First-principles data

1. 2H-zinc monoselenide, Se antisite on the Zn site: r2SCAN with HSE06 band edges emission FWHM at 300 K for hole capture in charge state -1 0.52 eV
2. Sc2RhGa (P4/mmm): DFT (r2SCAN) interband contribution to ε2 at 0.5 eV 58, interband contribution to ε2 at 0.75 eV 37, interband contribution to ε2 at 1 eV 17, interband contribution to ε2 at 1.25 eV 14, interband contribution to ε2 at 1.5 eV 18, interband contribution to ε2 at 2 eV 13
3. NdMnSi2 (Cmcm): DFT (r2SCAN) V/N 18.5 Å³/atom
4. LiPd2In (Fm-3m): hybrid DFT (HSE06) V/N 15.7 Å³/atom
5. ZrPd9Au2 (P4/mmm): DFT (r2SCAN) real part of the relative permittivity at 633 nm -4.9, optical dielectric constant (imaginary part, 633 nm) 20
6. Sc2(SO4)3 (scandium sulphate) (R-3c), p-type conduction: r2SCAN with spin–orbit coupling thermoelectric power at 600 K and a carrier density of 1e+18 cm⁻³ 745 μV K⁻¹, thermoelectric power at 600 K and a carrier density of 1e+19 cm⁻³ 547 μV K⁻¹, thermoelectric power at 600 K and a carrier density of 1e+20 cm⁻³ 350 μV K⁻¹, thermoelectric power at 600 K and a carrier density of 1e+21 cm⁻³ 169 μV K⁻¹
7. 1L Sb2Te3/Ti3C2Cl2 interface: r2SCAN+rVV10 with HSE06 band edges (remark: this method failed a lab check: a barrier's change between two contacts, against spectra) n-SBH 0.146 eV, p-SBH 0.588 eV
8. LaRuIrB2 (I-4m2): DFT (r2SCAN) interband ε2 averaged over 800–2500 nm 18
9. BaAu4In3 (P4/mmm): DFT (r2SCAN) ⟨q_Bader⟩(Ba) 1.38 e, ⟨q_Bader⟩(Au) -0.73 e, ⟨q_Bader⟩(In) 0.52 e
10. amorphous SiN (atomic ratio Si:N = 42.9:57.1), C-on-Si substitution, site-mean value, EF = 0 eV relative to the VBM, reservoirs graphite and elemental Si: DFT (r2SCAN) (remark: the same calculation in HSE06 failed its lab check in oxides; a learned potential made the glass) formation energy of the +1 charge state 4.41 eV, formation energy of the 0 charge state 4.45 eV, formation energy of the -1 charge state 6.72 eV, formation energy of the -2 charge state 8.47 eV
11. CdHgV2O6 (P1): DFT (LDA) conduction-band effective mass 0.62 m0
12. Cs2AgAuH6 (I4/mmm): DFT (r2SCAN) calculated energy gap 2.68 eV
13. αII-oxovanadium(V) phosphate, Co-on-vanadium substitution: r2SCAN+rVV10 with HSE06 band edges no-phonon line energy for hole trapping by the defect in charge state -2 2.40 eV, reorganisation energy λ for hole capture by a centre of charge -2 0.65 eV, average phonon energy for hole capture in charge state -2 90 meV, lower limit of the Huang-Rhys parameter for hole capture at q = -2 7.2, crossing-point barrier for nonradiative multiphonon hole capture by the center in charge state -2 1.19 eV, luminescence band maximum for radiative capture of a hole by the defect with charge -2 1.76 eV
14. NaMgAlCl6 (P-31c): DFT (r2SCAN) V/N 22.9 Å³/atom
15. Sr3BiAs (Pmmn): r2SCAN+rVV10 bulk-to-shear modulus ratio 1.61, speed of longitudinal sound waves 3.54 km s⁻¹, shear wave velocity 2.06 km s⁻¹, Debye-averaged speed of sound 2.29 km s⁻¹, Debye temperature (ΘD) 206 K, κL,min 0.39 W/mK
16. Nd2O2(CN2) (neodymium oxycyanamide) (P-3m1): DFT (r2SCAN) bulk-to-shear modulus ratio 5.04, speed of longitudinal sound waves 5.21 km s⁻¹, shear wave velocity 2.06 km s⁻¹, Debye-averaged speed of sound 2.34 km s⁻¹, Debye temperature (ΘD) 278 K, κL,min 0.83 W/mK
17. Y4GaSeS2 (P2/m): DFT (r2SCAN) band center ε_4p − EF of occupied Se states -4.79 eV, S 3p PDOS per atom integrated over occupied states 4.7, band center ε_3p − EF of occupied S states -5.17 eV
18. amorphous Zr0.76Ba0.17Ti0.07O1.83: r2SCAN+rVV10 (remark: a learned potential made the glass) harmonic lattice specific heat CV at 500 K 0.508 J g⁻¹ K⁻¹, harmonic lattice specific heat CV at 600 K 0.524 J g⁻¹ K⁻¹
19. MoPt2Ag (P4/mmm): hybrid DFT (HSE06) lowest optical-branch frequency at the BZ center (negative for an imaginary mode) 89.43 cm⁻¹
20. chalcopyrite copper indium disulfide, Sn-on-In substitution, optimal growth conditions for forming the defect: r2SCAN with HSE06 band edges formation energy (EF = Eg/2) 0.28 eV
21. βII-dilithium manganese silicate, absolute temperature 300 K: r2SCAN+U median vg (heat carriers, highest-κ direction) 2.8 km s⁻¹, median phonon scattering time for heat-carrying modes in the direction of best heat conduction 13 ps
22. Hf6RhPb2 (P-62m), uniaxial strain ∥ [0001]: -1%: DFT (r2SCAN) V/N 21.5 Å³/atom
23. C12H14O4Zn (Cc): r2SCAN+rVV10 electron effective mass parallel to the layers 3.2 m0, electron density-of-states effective mass 5.4 m0, effective DOS Nc (T = 300 K) 3.1e+20 cm⁻³, energy distance from the lowest conduction band to the next 0.07 eV, effective mass (holes) 4.1 m0, hole eff. mass (in-plane) 3.8 m0
24. CaGe (Cmcm): DFT (r2SCAN) Drude plasma frequency in the a direction 3.0 eV, ωp (E ∥ b) 2.1 eV, c-axis plasma frequency 3.6 eV
25. double perovskite Ba2MnMoO6: hybrid DFT (HSE06) calculated energy gap 2.38 eV
26. MgNiSnO(PO4)2 (Pnma): r2SCAN+U shifted to the HSE06 gap index of refraction for a-polarized light (589 nm) 1.70, real part of the refractive index for E ∥ b at 589 nm 1.70, n (E ∥ c, λ = 589 nm) 1.67
27. BiScS2 (P3m1): hybrid DFT (HSE06) calculated energy gap 0.00 eV
28. Y6SeO12 (R-3), interstitial O, in equilibrium with the phases into which the crystal would decompose: r2SCAN with HSE06 band edges ΔEf(q = +1) with the Fermi energy at the VBM 1.22 eV, ΔEf(q = 0) with the Fermi energy at the VBM 2.17 eV, ΔEf(q = -1) with the Fermi energy at the VBM 4.46 eV, ΔEf(q = -2) with the Fermi energy at the VBM 6.48 eV
29. Te2SeO7 (Pmn21): DFT (r2SCAN) (remark: signs depend on the cell's orientation) second-harmonic generation coefficient d33 -3.75 pm/V, second-harmonic generation coefficient d31 -2.06 pm/V, second-harmonic generation coefficient d32 0.10 pm/V
30. YNiGa5 (P4/mmm): DFT (r2SCAN) yttrium 4d density of states at the Fermi energy per eV per yttrium atom 0.40, nickel 3d density of states at the Fermi energy per eV per nickel atom 0.44, gallium 4s density of states at the Fermi energy per eV per gallium atom 0.085, gallium 4p density of states at the Fermi energy per eV per gallium atom 0.24
31. Y5Ru4Ni (P4/mmm), (1 0 1) facet, slab thickness = 6.6 Å: MVS density of states within about 0.2 eV of the Fermi energy 0.873 states/eV per atom
32. Ba2NBr (R-3m), p-type conduction: r2SCAN with spin–orbit coupling (remark: The undoped crystal's own electrons and holes change the coefficient by 10 μV/K or more up to 10¹⁸ per cm³ at 900 K, and the second set's often at heavier doping and lower temperature too. Those values hang on the gap, and on giving electrons and holes the same relaxation time. r2SCAN usually makes a gap too narrow. HSE06 gives these bands a gap of 1.90 eV) thermoelectric power at 300 K and a carrier density of 1e+18 cm⁻³ 688 μV K⁻¹, thermoelectric power at 300 K and a carrier density of 1e+19 cm⁻³ 490 μV K⁻¹, thermoelectric power at 300 K and a carrier density of 1e+20 cm⁻³ 295 μV K⁻¹, thermoelectric power at 300 K and a carrier density of 1e+21 cm⁻³ 121 μV K⁻¹